Computed values

| crystal | symmetry | functional | result |
|---|---|---|---|
| FeCr2Te4 | C2/m | r²SCAN | elastic tensor component C44 41.8 GPa; elastic tensor component C55 31.8 GPa; elastic tensor component C66 21.0 GPa; elastic tensor component C15 -14.3 GPa; elastic tensor component C25 4.2 GPa; elastic tensor component C35 0.4 GPa |
| Na2(SH)I | P21/m | r²SCAN | elastic tensor component C11 33.8 GPa; elastic tensor component C12 12.2 GPa; elastic tensor component C13 12.1 GPa; elastic tensor component C22 33.2 GPa; elastic tensor component C23 17.0 GPa; elastic tensor component C33 31.5 GPa |
| Gd3Ru2Ge3 | Cmcm | r²SCAN | elastic tensor component C11 178 GPa; elastic tensor component C12 81.2 GPa; elastic tensor component C13 61.3 GPa; elastic tensor component C22 147 GPa; elastic tensor component C23 54.0 GPa; elastic tensor component C33 198 GPa |
| B2 PdCu | Pm-3m | r²SCAN | elastic tensor component C11 196 GPa; elastic tensor component C12 163 GPa; elastic tensor component C44 99.3 GPa |
| C10H16BrN3 | Cc | r2SCAN+rVV10 | elastic tensor component C46 -0.4 GPa |
| TiZn16 | Cmcm | r²SCAN | elastic tensor component C11 140 GPa; elastic tensor component C12 78.1 GPa; elastic tensor component C13 79.4 GPa; elastic tensor component C22 120 GPa; elastic tensor component C23 73.8 GPa; elastic tensor component C33 147 GPa |
| Y3Al3Si2 | Cmcm | r²SCAN | elastic tensor component C44 43.9 GPa; elastic tensor component C55 70.6 GPa; elastic tensor component C66 58.1 GPa |
| ZrAg9 | C2/m | r²SCAN | elastic tensor component C44 48.0 GPa; elastic tensor component C55 29.0 GPa; elastic tensor component C66 55.4 GPa; elastic tensor component C15 -11.0 GPa; elastic tensor component C25 2.4 GPa; elastic tensor component C35 13.0 GPa |
| Ca3Mg2Pd4 | C2/m | r²SCAN | elastic tensor component C46 1.9 GPa |
| Ag3Sb3O6(PO4)2 | P21/c | r²SCAN | elastic tensor component C44 67.1 GPa; elastic tensor component C55 54.3 GPa; elastic tensor component C66 37.4 GPa; elastic tensor component C15 9.8 GPa; elastic tensor component C25 -13.0 GPa; elastic tensor component C35 -30.0 GPa |
| Ag2ZnBi | P4/mmm | r²SCAN | elastic tensor component C11 99.0 GPa; elastic tensor component C12 63.5 GPa; elastic tensor component C13 67.6 GPa; elastic tensor component C33 84.8 GPa; elastic tensor component C44 16.9 GPa; elastic tensor component C66 25.7 GPa |
| MnGaF5 | C2/c | r2SCAN+U | elastic tensor component C44 25.5 GPa; elastic tensor component C55 66.2 GPa; elastic tensor component C66 17.0 GPa; elastic tensor component C15 57.4 GPa; elastic tensor component C25 -20.0 GPa; elastic tensor component C35 -19.1 GPa |
| ScGaO3 | C2/c | r²SCAN | elastic tensor component C44 91.7 GPa; elastic tensor component C55 70.5 GPa; elastic tensor component C66 61.4 GPa; elastic tensor component C15 1.4 GPa; elastic tensor component C25 15.7 GPa; elastic tensor component C35 -4.7 GPa |
| Ag2NbF8 | C2/m | r2SCAN+rVV10 | elastic tensor component C11 88.6 GPa; elastic tensor component C12 20.1 GPa; elastic tensor component C13 50.6 GPa; elastic tensor component C22 75.1 GPa; elastic tensor component C23 11.5 GPa; elastic tensor component C33 114 GPa |
| SnTa2O6 | C2/m | r²SCAN | elastic tensor component C46 12.0 GPa |
| YPtAs | P63/mmc | r²SCAN | elastic tensor component C11 231 GPa; elastic tensor component C12 143 GPa; elastic tensor component C13 67.0 GPa; elastic tensor component C33 146 GPa; elastic tensor component C44 47.9 GPa |
| LiMoP2O7 | P21 | r2SCAN+U | elastic tensor component C46 -16.2 GPa |
| LiPO3 | P21/c | r²SCAN | elastic tensor component C11 91.1 GPa; elastic tensor component C12 12.3 GPa; elastic tensor component C13 28.0 GPa; elastic tensor component C22 80.6 GPa; elastic tensor component C23 13.7 GPa; elastic tensor component C33 47.6 GPa |
| Rh4Zn2SnSi | P4/mmm | r²SCAN | elastic tensor component C11 305 GPa; elastic tensor component C12 150 GPa; elastic tensor component C13 175 GPa; elastic tensor component C33 257 GPa; elastic tensor component C44 94.3 GPa; elastic tensor component C66 117 GPa |
| Ag2CuSnSe3S | Cm | r2SCAN+rVV10 | elastic tensor component C11 81.2 GPa; elastic tensor component C12 39.7 GPa; elastic tensor component C13 58.1 GPa; elastic tensor component C22 83.6 GPa; elastic tensor component C23 59.0 GPa; elastic tensor component C33 84.3 GPa |
| CaNi2O4 | C2/c | r2SCAN+U | elastic tensor component C11 94.5 GPa; elastic tensor component C12 115 GPa; elastic tensor component C13 113 GPa; elastic tensor component C22 233 GPa; elastic tensor component C23 164 GPa; elastic tensor component C33 189 GPa |
| boron diselenide | P21/c | r2SCAN+rVV10 | elastic tensor component C11 25.9 GPa; elastic tensor component C12 10.4 GPa; elastic tensor component C13 6.6 GPa; elastic tensor component C22 91.6 GPa; elastic tensor component C23 2.8 GPa; elastic tensor component C33 19.4 GPa |
| YZr3 | Pmmn | r²SCAN | elastic tensor component C44 38.7 GPa; elastic tensor component C55 37.1 GPa; elastic tensor component C66 37.1 GPa |
| Sc2PtAl3 | P63/mmc | r²SCAN | elastic tensor component C11 219 GPa; elastic tensor component C12 60.8 GPa; elastic tensor component C13 70.1 GPa; elastic tensor component C33 255 GPa; elastic tensor component C44 89.8 GPa |